First-principles data

Crystal  Symmetry  System  Theory  Remark  Result
CCs2F2O3PbSrTe  P-6m2  -  r2SCAN meta-GGA  -  energy of formation -2.23 eV per atom
YAl2Si2  P-3m1  -  r2SCAN meta-GGA  -  plasma energy 4.7 eV; root mean square Fermi speed 0.75 ×10⁶ m/s; states of both spins at Fermi level 0.31 per eV per atom; electron phonon coupling lambda 0.28; transport electron phonon coupling 0.31; phonon energy below which half of the transport coupling lies 21 meV
Ti4Mo3Cu  Pmmm  -  r2SCAN meta-GGA  -  elastic constant (C44) 63.5 GPa; elastic constant (C55) 31.5 GPa; elastic constant (C66) 43.6 GPa
Pr2(HPO3)3·H2O  P2_1/c  N(O) center, site 4e at 0.34 0.12 0.8, in equilibrium with the phases into which the crystal would decompose  r2SCAN with HSE06 band edges  -  formation energy with Fermi level in mid gap 2.94 eV
Cs2Te2  Pbam  O(Te) center  r2SCAN+rVV10 with HSE06 band edges  further charges may be stable  transition level above valence band (+1/0) 0.28 eV; transition level below conduction band (+1/0) 1.55 eV
ITe2W  Pmmn  -  r2SCAN+rVV10  -  electrons per atom (filled shells, W 5d) 5.1; band centre from the Fermi level (filled shells, W 5d) -2.55 eV; electrons per atom (filled shells, Te 5s) 1.8; band centre from the Fermi level (filled shells, Te 5s) -11.22 eV; electrons per atom (filled shells, Te 5p) 4.1; band centre from the Fermi level (filled shells, Te 5p) -3.03 eV
CoPdPt3  C2/m  -  r2SCAN meta-GGA  -  largest spin moment within a sphere 2.29 μB
zinc-blende BeSe  F-43m  holes  HSE06 with spin–orbit coupling  -  highest power factor over relaxation time (300 K) 7.0 ×10¹⁰ W/(m K² s); highest power factor over relaxation time (600 K) 24 ×10¹⁰ W/(m K² s); highest power factor over relaxation time (900 K) 51 ×10¹⁰ W/(m K² s)
FeGeMn  Pnma  -  r2SCAN meta-GGA  -  volume 12.9 Å³ per atom
monoclinic HfO2  -  Sn(Hf)–La(Hf) pair  HSE06 hybrid DFT  -  binding energy (positive if they attract) (La_Hf(0) + Sn_Hf(0) → La_Hf–Sn_Hf(0)) 0.44 eV; binding energy (positive if they attract) (La_Hf(-1) + Sn_Hf(0) → La_Hf–Sn_Hf(-1)) 0.21 eV; binding energy (positive if they attract) (La_Hf(-1) + Sn_Hf(-2) → La_Hf–Sn_Hf(-3)) -0.14 eV
Co3PtGe4  C2/m  -  SevenNet-0 (machine-learned potential)  without LO-TO splitting  top optical phonon 255 cm⁻¹
AgGeO3  Pmma  -  r2SCAN+rVV10  -  elastic constant (C11) 93.9 GPa; elastic constant (C12) 47.1 GPa; elastic constant (C13) 39.9 GPa; elastic constant (C22) 236 GPa; elastic constant (C23) 51.4 GPa; elastic constant (C33) 33.1 GPa
B4OsU  Cmmm  -  DFT (PBEsol)  -  energy of formation -0.50 eV per atom
TiCu/CdZnTe2(110)  -  -  r2SCAN meta-GGA  -  interface energy 0.46 J/m²
Be2Cl6Te7  Pnnm  O(Cl) center, site 8h at 0.14 0.15 0.15  HSE06 hybrid DFT  -  transition level above valence band (+1/0) 0.31 eV; transition level below conduction band (+1/0) 1.49 eV; transition level above valence band (0/-1) 0.53 eV; transition level below conduction band (0/-1) 1.27 eV
Al2O3(0001) [R-3c] with a Nb(111) [Im-3m] overlayer  -  -  r2SCAN+rVV10  -  shortest distance across 2.31 Å; interface dipole 0.71 eV